First-principles data

formula  space group  method  calculated smallest direct band-gap energy Eg,dir [eV]  calculated Eg (with SOC) [eV]  calculated minimum vertical band gap in the presence of SOC [eV]
Fr3Cu3As2  #166  HSE06 hybrid DFT  1.91  1.90  1.90